DFT results

| Compound | Space group | Method | Computed bandgap [eV] |
|---|---|---|---|
| monoclinic Mg2Sn2Se3Te | Cm | B1WC | 1.0 |
| orthorhombic YbB4O7 | Pmn21 | r2SCAN meta-GGA | 2.3 |
| KLi2Sb | Pmmn | HSE06 hybrid DFT | 1.5 |
| hexagonal WCo7 | P-6m2 | r2SCAN meta-GGA | 0.0 |